GaCrO3 (R-3) by r²SCAN+U -> cell volume (hexagonal axes, Z = 6) 291.3 Å³
rutile tantalum dioxide by r²SCAN -> cell volume 70.26 Å³, number of atoms in the cell 6
InScY₂N₄ (R3̄m) by PET-OMAD-S (machine-learned potential) -> cell volume (hexagonal axes) 312.8 Å³, number of formula units Z 3, volume per atom 13.04 Å³
CuY₃Li₂Ge₃ (P6̄m2) by r²SCAN -> cell volume (9 atoms) 177.0 Å³
BaSr3Sn4O12 (P4/mmm) by r²SCAN -> cell volume 271.2 Å³, number of atoms in the cell 20, volume per atom 13.56 Å³
Ag6Mo10O33 (P-1) by revPBE+D3 (remark: D3 may have made this false) -> cell volume 671.3 Å³, number of atoms in the cell 49
Sr2NiTeO6 (P21/c) by r²SCAN -> cell volume 247.4 Å³, number of atoms in the cell 20
BeGa2O4 (Fd-3m) by r²SCAN -> cell volume (56 atoms) 501.8 Å³